First-principles data

When PtAlO4 (I41md) is calculated with r2SCAN, the cell volume V (Z = 4) is 236.6 Å³.
We ran PBEsol on W₃Ta₄Mo₅ (Imm2, orthorhombic) and found that its cell volume V is 385.7 Å³ and its number of formula units Z is 2.